DFT results

compound; space group; theory; result
Lu2MoO6; I41/acd; r2SCAN; cell volume V (72 atoms) 882.0 Å³
In6P5As; P3m1; PBEsol; "cell volume V 310.0 Å³; number of formula units Z 1; volume per atom 25.83 Å³"